DFT results

La$_{2}$Ni$_{2}$Au in Cmmm ((001)-plane biaxial strain: -2.4%) was studied in DFT (r2SCAN), where its cell volume per atom equals 20.9 Å^3/atom.

Within DFT (r2SCAN), Sr$_{2}$ScPt$_{4}$Ge$_{3}$ in P$\bar{4}$m2 is found to have an EFG V$_{zz}$ (Sr) of 2.87 ×10²¹ V/m², an EFG asymmetry (Sr) of 0.01, an absolute value of the nuclear quadrupole coupling constant of strontium of 21.2 MHz, a max. NQR freq. (Sr) of 3.53 MHz, an EFG V$_{zz}$ (Sc) of 2.31 ×10²¹ V/m² and an EFG asymmetry (Sc) of 0.00.

Within DFT (r2SCAN), Ba$_{2}$SrMoO$_{6}$ in I4/m is found to have a m$_{e}$* (∥ ab) of 1.2 mₑ and an electron effective mass along c of 0.75 mₑ.

Within HSE06 with spin–orbit coupling, electron transport in Ga$_{2}$TeSe$_{4}$ in I4/m is found to have a peak thermoelectric power factor per relaxation time at 300 K for a thermopower magnitude of 100 μV/K or more of 14 ×10¹⁰ W/(m K² s).